Simulation summary

## triclinic ZnMg₅S₂Se₂Te₂ (P1)
PET-MAD-S 1.6 (machine-learned potential) results
incompressibility: 48 GPa

## YCu₅ (11-21)/monoclinic Al₂O₃ (100)
r²SCAN+rVV10 with HSE06 band edges results
remark: this method failed a lab check: a barrier's change between two metals on one substrate
n-SBH: 2.00 eV
p-SBH: 4.64 eV

## tetragonal zirconium silicon selenide (P4/nmm)
r²SCAN results
mass density: 5.84 g cm⁻³
decomposition energy (negative if stable): -87 meV per atom
E_coh: 5.50 eV/atom
DOS at the Fermi level: 0.08 per eV per atom
lab value: density 5.98 g/cm³ (tetragonal, X-ray density)

## MnFe4Ga (P-1)
r²SCAN results
modulus of rigidity: 67 GPa
elastic modulus: 172 GPa

## trigonal AlSrSi₂ (P-3m1), Sn_Al center, 5.56% Sn substitution
r²SCAN results
a-axis lattice constant: 4.129 Å
cell parameter along the c axis: 12.45 Å
average bond length at the dopant site (4 nearest neighbors): 2.617 Å
relative change in mean atomic volume: 0.403 %

## trigonal TcMnBaO₆ (P312)
r²SCAN+U shifted to the HSE06 gap results
static index of refraction (electronic only): 2.33
ε∞: 5.42
RI at 589 nm: 2.60
long-wavelength birefringence: 0.190
birefringence (λ = 589 nm): 0.357
direct absorption onset at α = 1 μm⁻¹: 2.08 eV

## hexagonal PtZr₆Sb₂ (P-62m)
PBEsol + spin-orbit coupling results
electrical resistivity along the a axis at 300 K: 110 uOhm cm
c-axis resistivity at 300 K: 20 uOhm cm

## tetragonal MnNiZnO₄ (P4₁22)
r²SCAN+U and HSE06 results
frequency of the most intense IR-active phonon: 543 cm-1
highest infrared intensity among the vibrational modes: 972 km/mol
IR intensity summed over all modes: 4698 km/mol
ωLO,max: 707 cm-1

## tetragonal Ru₄NbHfTi₂ (P4/mmm)
r²SCAN results
phonon resistivity ρph perpendicular to c at T = 300 K: 14.13 uOhm cm
phonon resistivity ρph parallel to c at T = 300 K: 14.59 uOhm cm
λep: 0.288
electronic MFP λe (T = 300 K): 16.84 nm

## monoclinic Mg₂Sr₅Ba₅ (C2/m)
r²SCAN results
ΔHf: 0.02 eV/atom

## Mg3RhPt2 (P-3m1), Ca substituting for Mg (next to 4 Pt and 4 Rh), 1 in 24
PET-OMat-S (machine-learned potential) results
substitution energy E_sub: 0.79 eV

## tri-α-PbO2-type zinc tantalate, V_Ta center, 4c site (0, 0.78, 0.25), most favorable growth conditions for this defect
r²SCAN with HSE06 band edges results
defect formation energy of the +3 charge state for EF at the valence band edge: 4.27 eV
defect formation energy of the +2 charge state for EF at the valence band edge: 5.30 eV
defect formation energy of the 0 charge state for EF at the valence band edge: 7.57 eV
defect formation energy of the -1 charge state for EF at the valence band edge: 9.19 eV
defect formation energy of the -2 charge state for EF at the valence band edge: 11.03 eV
defect formation energy of the -3 charge state for EF at the valence band edge: 12.78 eV

## C26H18F8N4O8 (P-1)
r²SCAN+rVV10 results
CBM effective mass: 7.20 m_e

## trigonal Ge₂SnS₂Se₄ (P3m1)
LDA results
remark: doubtful: it includes the strain energy of another functional's geometry
ΔHf: -0.23 eV/atom

## monoclinic CdBiS₂Br (C2/m), F_S center, crystallographic site 4i, (x, y, z) = (0.36, 0, 0.95)
r²SCAN with HSE06 band edges results
charge-state transition level (+/0) referenced to the VBM: 2.20 eV
donor ionization energy (+/0): 0.38 eV
acceptor ionization energy (0/-): 2.21 eV
charge-state transition level (0/-) under the CBM: 0.37 eV

## rhombohedral Sn₄CuNi₂ (R-3m)
r²SCAN results
c33: 168.6 GPa
c44: 54.95 GPa
polycrystalline Poisson's ratio ν (Hill average): 0.297
speed of sound (longitudinal, polycrystalline): 4.424 km/s
transverse acoustic velocity vT in polycrystalline form: 2.379 km/s
Debye temperature from elastic constants: 298.2 K

## monoclinic Sn₂Be₂As₃P (C2), As_P center, defect formation energy minimized over growth conditions
r²SCAN with HSE06 band edges results
defect formation enthalpy with the Fermi energy at midgap: -0.03 eV

## Ag6S2F (C2/m)
r²SCAN results
EFG tensor eigenvalue Vzz for S: 5.09 ×10²¹ V/m²
ηQ(S): 0.61
size of the S NMR quadrupolar coupling CQ: 8.54 MHz
highest S NQR frequency: 4.53 MHz
EFG tensor eigenvalue Vzz for F: -4.30 ×10²¹ V/m²
ηQ(F): 0.02

## bcc W (100)/Pd (100), fit 3
r²SCAN+rVV10 results
work of separation per unit area: 5.23 J/m2
shortest interatomic distance across the interface: 2.47 Å
contact potential Vc: -0.627 eV

## orthorhombic Ga₃Al₂O₁₀As (Pmn2₁)
G₀W₀@r²SCAN results
calculated fundamental band gap from G₀W₀: 6.28 eV

## rhombohedral SrPbPBr (R3m), +0.5% [1-100] uniaxial strain
r²SCAN+rVV10 results
mean transverse normal strain: -0.157 %

## orthorhombic CaV₂O₉P₂ (Pnma)
r²SCAN+U results
E_VBM − E_VBM(opposite spin): 2.35 eV
energy separation between the spin-up and spin-down conduction band minima: 1.24 eV

## Sc5Ga4 (C2/m)
r²SCAN results
average atomic basin volume of scandium from Bader analysis: 13.3 Å³
average atomic basin volume of gallium from Bader analysis: 29.2 Å³

## orthorhombic AlPdLu (Pnma), +3% [001] uniaxial strain
HISS results
V/N: 19.2 Å^3/atom

## Tl2BaO4 (Fd-3m)
r²SCAN results
shortest Tl–O bond length: 2.31 Å
shortest Ba–O bond length: 2.49 Å

## tetragonal tetrapalladium sulfide (P-42₁c)
r²SCAN results
calculated E_gap: 0.00 eV

## tetragonal BiAu₃Sr₄ (I4/mmm)
r²SCAN results
electronic density of states at the Fermi level N(EF): 0.53 per eV per atom

## trigonal MoWSe₃S (P3m1), temp. 300 K
r²SCAN+rVV10 results
frequency below which phonons contribute 50% of κL: 76 cm-1
frequency below which phonons contribute 90% of κL: 126 cm-1

## orthorhombic CsN₃H₈ (C222₁)
r²SCAN+rVV10 shifted to the HSE06 gap results
static index of refraction (electronic only): 1.59
ε∞: 2.52
RI at 589 nm: 1.61
long-wavelength birefringence: 0.067
birefringence (λ = 589 nm): 0.087
Abbe coefficient: 32

## tetragonal ZnCd₂MgTe₄ (I-4), temp. 300 K
r²SCAN+rVV10 results
phonon frequency at 50% of cumulative κ_lat (grain size 100 nm): 33 cm-1
phonon frequency at 90% of cumulative κ_lat (grain size 100 nm): 87 cm-1

## cubic CuTeSe (P2₁3)
OFR2 results
remark: doubtful: it includes the strain energy of another functional's geometry
ΔHf: -0.07 eV/atom

## orthorhombic Al₂CoFe (Imma)
r²SCAN results
total magnetic moment per atom: 0.00 μB per atom